Calculated properties

Ba$_{2}$CrTe$_{3}$ (space group Pnma, No. 62) by r2SCAN+rVV10 -> Cr-site V$_{zz}$ 2.28 ×10²¹ V/m², EFG asymmetry (Cr) 0.24, magnitude of the Cr quadrupole coupling constant 8.28 MHz, highest-frequency Cr NQR line 4.18 MHz
SrGdCuTe$_{2}$S (space group Cmcm, No. 63) by r2SCAN+rVV10 -> Te-site V$_{zz}$ 13.8 ×10²¹ V/m², EFG asymmetry (Te) 0.47, S-site V$_{zz}$ 5.91 ×10²¹ V/m², EFG asymmetry (S) 0.53, magnitude of the S quadrupole coupling constant 9.91 MHz, highest-frequency S NQR line 5.18 MHz
Cs2UTe4 (space group I4/mmm, #139) by r2SCAN+rVV10 -> Cs-site V$_{zz}$ -0.38 ×10²¹ V/m², EFG asymmetry (Cs) 0.00, magnitude of the Cs quadrupole coupling constant 0.032 MHz, highest-frequency Cs NQR line 0.007 MHz
Sr2CuPdO5 (space group Cmc21) by r2SCAN+U -> Cu-site V$_{zz}$ 7.19 ×10²¹ V/m², EFG asymmetry (Cu) 0.88, magnitude of the Cu quadrupole coupling constant 38.2 MHz, highest-frequency Cu NQR line 21.5 MHz
NiPt$_{6}$Ga (space group P4/mmm, No. 123) by DFT (r2SCAN) -> Ni-site V$_{zz}$ 1.38 ×10²¹ V/m², EFG asymmetry (Ni) 0.75, magnitude of the Ni quadrupole coupling constant 5.40 MHz, highest-frequency Ni NQR line 2.94 MHz, Ga-site V$_{zz}$ 0.53 ×10²¹ V/m²
Y$_{2}$Co$_{4}$AlGe$_{3}$ (space group P$\bar{4}$m2, No. 115) by DFT (r2SCAN) -> Y-site V$_{zz}$ 3.13 ×10²¹ V/m², EFG asymmetry (Y) 0.73, Al-site V$_{zz}$ -2.00 ×10²¹ V/m², EFG asymmetry (Al) 0.02, magnitude of the Al quadrupole coupling constant 7.08 MHz, highest-frequency Al NQR line 2.12 MHz
LaNbIr2Al (space group I-4m2) by DFT (r2SCAN) -> La-site V$_{zz}$ 12.3 ×10²¹ V/m², EFG asymmetry (La) 0.00, magnitude of the La quadrupole coupling constant 61.3 MHz, highest-frequency La NQR line 13.1 MHz, Nb-site V$_{zz}$ 4.59 ×10²¹ V/m², EFG asymmetry (Nb) 0.00
Nb3As (space group P42/n) by DFT (r2SCAN) -> As-site V$_{zz}$ 5.69 ×10²¹ V/m², EFG asymmetry (As) 0.50, magnitude of the As quadrupole coupling constant 42.8 MHz, highest-frequency As NQR line 22.3 MHz
Rb3Sc2USe6 (space group C2/m, #12) by r2SCAN+rVV10 -> Sc-site V$_{zz}$ 0.146 ×10²¹ V/m², EFG asymmetry (Sc) 0.47, magnitude of the Sc quadrupole coupling constant 0.775 MHz, highest-frequency Sc NQR line 0.162 MHz
TiNi$_{3}$Al$_{2}$ (space group P4/mmm, No. 123) by DFT (r2SCAN) -> Al-site V$_{zz}$ 0.12 ×10²¹ V/m², EFG asymmetry (Al) 0.00, magnitude of the Al quadrupole coupling constant 0.424 MHz, highest-frequency Al NQR line 0.127 MHz
Cu$_{2}$Cd(SeO$_{3}$)$_{2}$Cl$_{2}$ (space group C2/c, No. 15) by r2SCAN+U -> Se-site V$_{zz}$ -35.7 ×10²¹ V/m², EFG asymmetry (Se) 0.11, Cl-site V$_{zz}$ -5.17 ×10²¹ V/m², EFG asymmetry (Cl) 0.28, magnitude of the Cl quadrupole coupling constant 10.2 MHz, highest-frequency Cl NQR line 5.17 MHz
C7H19Cl2CuN3 (space group P-1) by r2SCAN+rVV10 -> Cu-site V$_{zz}$ -10.8 ×10²¹ V/m², EFG asymmetry (Cu) 0.20, magnitude of the Cu quadrupole coupling constant 57.4 MHz, highest-frequency Cu NQR line 28.9 MHz